Calculated properties

SnVO(PO<sub>4</sub>) (space group P-1, No. 2), (100) face, top layer O, then Sn by r²SCAN+U -> vertical relaxation of surface oxygen (negative towards the centre of the slab) -0.15 Å
α-Al(111)/rhombohedral RbTbS<sub>2</sub>(10-14) junction by r²SCAN+rVV10 (remark: this method failed a lab check: work of separation) -> ideal work of separation 0.575 J/m2
C6Al2Cl10N2S4 (space group P-1), at 1.5 GPa by rVV10 -> harmonic mean of the directional hole effective masses 2.868 m0
Y<sub>3</sub>AsO<sub>7</sub> (space group Cmcm, No. 63), CB electrons by HSE06 + SOC -> thermopower at 600 K for a doping level of 1e+18 cm⁻³ -534 μV K⁻¹, thermopower at 600 K for a doping level of 1e+19 cm⁻³ -337 μV K⁻¹, thermopower at 600 K for a doping level of 1e+20 cm⁻³ -156 μV K⁻¹, thermopower at 600 K for a doping level of 1e+21 cm⁻³ -48 μV K⁻¹
Bi2TaO5F (space group Pca21) by r²SCAN -> mean net atomic charge of Bi from Bader analysis 2.02 e, mean net atomic charge of Ta from Bader analysis 3.03 e, mean net atomic charge of O from Bader analysis -1.25 e, mean net atomic charge of F from Bader analysis -0.82 e
cubic ZrB<sub>12</sub>(110)/cubic GaSb(110) contact by r²SCAN+rVV10 with HSE06 band edges (remark: this method failed a lab check: a barrier's change between two metals on one substrate) -> Φ<sub>Bn</sub> 0.19 eV, Φ<sub>Bp</sub> 0.43 eV
La<sub>4</sub>InSn<sub>3</sub> (space group Pmm2, No. 25) by r²SCAN -> ⟨V<sub>Bader</sub>⟩(La) 27.3 Å³, ⟨V<sub>Bader</sub>⟩(In) 35.9 Å³, ⟨V<sub>Bader</sub>⟩(Sn) 38.3 Å³
La2InGa (space group P4/mmm), (001) surface, ending in In over La by r²SCAN -> E<sub>vac</sub> − E<sub>F</sub> 3.95 eV